Computed values

Calculations on Ca3BAsO3 in P63/mmc with PET-OMAD-S+D3(BJ) (machine-learned potential) yield a shear modulus (Hill average) of 50.30 GPa, a Young's modulus (Hill average) of 121.8 GPa, an elastic constant C11 of 172.8 GPa, an elastic constant C12 of 42.09 GPa, an elastic constant C13 of 29.48 GPa and an elastic constant C33 of 105.0 GPa. Calculations on FeZnMg30O32 in P4/mmm with r2SCAN+U (remark: without LO-TO splitting) yield a highest zone-center phonon frequency of 631 cm-1. Calculations on Rh2YSi in P6_3/mmc with r²SCAN yield a phonon-limited resistivity at 300 K of 36.0 μΩ cm. With r²SCAN, we obtain for the (1 1 0) facet of RuV3 in Fm-3m (film 10.4 angstroms in thickness) a density of states within about 0.2 eV of the Fermi level of 0.928 states/eV per atom. With r2SCAN+rVV10 with HSE06 band edges, we obtain for cubic ZrN(100) on an orthorhombic BaGeO3(001) substrate (remark: this method failed a lab check: a barrier's change between two metals on one substrate) an electron barrier of 0.0209 eV and a hole barrier of 5.48 eV. With anisotropic Eliashberg theory in PBEsol, we obtain for Nb4TiO5 in P4/mmm a superconducting temperature by anisotropic Eliashberg theory of 0.8 K. With HSE06, we obtain for VLi7As4 in C2/c a calculated band gap of 1.68 eV. Calculations on MnPbF6 in Fm-3m with HSE06 yield a calculated band gap of 3.88 eV.